DFT results

r2SCAN+rVV10 gives KMgHF₂ in P2/m a cell volume of 187.1 Å³ and a number of atoms in the cell of 15.

HSE06 gives RbTlBi2O4 in C2 a cell volume of 372.2 Å³, a number of formula units Z of 2 and a volume per atom of 23.26 Å³.

r²SCAN gives Ba2Pd6SnB in R-3m a cell volume (hexagonal axes, 30 atoms) of 616.8 Å³.

PBEsol predicts that MoF3 in R-3c (remark: not the ground state) has a cell volume (hexagonal axes) of 334.5 Å³, a number of atoms in the cell of 24 and a volume per atom of 13.94 Å³.

r2SCAN+U gives Cs₂KUCl₆ in Fm3̄m a cell volume of 1495 Å³ and a number of formula units Z of 4.

GFN1-xTB (tight binding) gives Ga₃Al₂P₄As in R3m a cell volume (hexagonal axes) of 667.0 Å³, a number of formula units Z of 3 and a volume per atom of 22.23 Å³.

r²SCAN predicts that TbCr6Ge6 in Amm2 has a cell volume (26 atoms) of 412.1 Å³ and a volume per atom of 15.85 Å³.

LDA gives NiO in R3̄m a cell volume (hexagonal axes, 6 atoms) of 50.37 Å³.

MACE-MPA-0 (machine-learned potential) predicts that CsNaCd₈P₆ in Pmmm has a cell volume of 421.1 Å³, a number of formula units Z of 1 and a volume per atom of 26.32 Å³.

r²SCAN gives Ni₄B₃ in Pnma a cell volume (Z = 4) of 229.9 Å³.

PET-MAD-S 1.6 (machine-learned potential) gives HgPbF₆ in R3̄ a cell volume (hexagonal axes, Z = 3) of 387.4 Å³.

SevenNet-l3i5 (machine-learned potential) predicts that Pd₂NiGe₂Si in P4̄m2 has a cell volume (Z = 1) of 91.22 Å³.

PBE0 gives CeTi2O6 in C2/m a cell volume of 220.9 Å³, a number of formula units Z of 2 and a volume per atom of 12.27 Å³.

PBEsol gives Y2InGaO6 in R3 a cell volume (hexagonal axes) of 381.6 Å³ and a number of formula units Z of 3.

r²SCAN gives Bi₂CoO₆ in P321 a cell volume of 333.7 Å³, a number of atoms in the cell of 27 and a volume per atom of 12.36 Å³.

rVV10 predicts that AlGa₃S₄I₄ in Cm has a cell volume of 712.4 Å³ and a number of formula units Z of 2.